- NbSCl3 [Cm]: r²SCAN+D4 magnetic moment 0.00 μB per atom
- potassium antimonide (KSb) [P212121]: r²SCAN+rVV10 magnetic moment 0.00 μB per atom